Calculated properties

According to SevenNet-l3i5 (machine-learned potential), Pb₂BiTaS₆ (C2/m) has a volume of the unit cell of 511.9 Å³, a number of atoms in the cell of 20 and a volume per atom of 25.59 Å³. At the GGA-PBEsol level, CsRb₂CdF₅ (Immm) shows a volume of the unit cell of 372.3 Å³ and a number of formula units Z of 2. At the GGA-PBE level, TiZr₃O₈ (P4̄m2) shows a volume of the unit cell (12 atoms) of 134.5 Å³ and a volume per atom of 11.21 Å³. At the r²SCAN level, hafnium titanate (P2₁2₁2) shows a volume of the unit cell of 134.8 Å³ and a number of atoms in the cell of 12. At the r²SCAN level, C36 NbZn₂ (P6₃/mmc) shows a volume of the unit cell (Z = 8) of 353.8 Å³ and a volume per atom of 14.74 Å³. According to r2SCAN+rVV10, CsRbSc2O4 (P2/m) has a volume of the unit cell (8 atoms) of 121.8 Å³. According to r²SCAN, V₅Al₄ (I4/mmm) has a volume of the unit cell of 253.8 Å³ and a number of formula units Z of 2. According to r²SCAN, LaNiIrAl₅ (Imm2) has a volume of the unit cell (16 atoms) of 285.0 Å³. According to TPSS, ε-iron monosilicide has a volume of the unit cell of 85.68 Å³ and a number of atoms in the cell of 8. According to r²SCAN, Ti₅Cu (Cmmm) has a volume of the unit cell of 193.3 Å³, a number of formula units Z of 2 and a volume per atom of 16.11 Å³. According to GGA-PBEsol, Sn2Ge5C (R3m) has a volume of the unit cell (hexagonal axes) of 515.1 Å³, a number of atoms in the cell of 24 and a volume per atom of 21.46 Å³. At the HSE level, La₂Ag₅PtAl₄ (Cmmm) shows a volume of the unit cell (24 atoms) of 483.7 Å³. According to MACE-MPA-0 (machine-learned potential), KNaS (P63/mmc) has a volume of the unit cell (Z = 2) of 158.2 Å³. According to rev-vdW-DF2, alpha-tin selenide (Pnma) has a volume of the unit cell (Z = 4) of 218.8 Å³ and a volume per atom of 27.35 Å³. According to HSE, pyrochlore bismuth pyrotitanate has a volume of the unit cell (Z = 8) of 1089 Å³. According to GGA-PBEsol, LaCuIn (P6̄2m) has a volume of the unit cell of 203.1 Å³ and a number of atoms in the cell of 9.